{"compound": "InNbTe4", "space_group": "Imma", "method": "r2SCAN meta-GGA", "unit cell volume (24 atoms) [Å³]": 774.3, "volume per atom [Å³]": 32.26}
{"compound": "Ni", "space_group": "Fm-3m", "method": "r2SCAN meta-GGA", "volume of the unit cell (4 atoms) [Å³]": 42.15, "volume per atom [Å³]": 10.54}